First-principles data

Q: What does the study of a defect (r²SCAN, against HSE06's band edges) give for a H interstitial defect in cubic spinel Zn₂GeO₄?
A: The formation energy of the defect with the Fermi level at mid-gap, under growth conditions that favour it is 0.38 eV.